Simulation summary

compound  space group  theory  result
PdAuNiSn  P3m1  DFT (PBEsol)  unit cell volume 70.81 Å³; number of atoms in the cell 4
Ba3SrO4  Pm-3m  DFT (LDA)  unit cell volume 155.5 Å³; number of formula units Z 1; volume per atom 19.44 Å³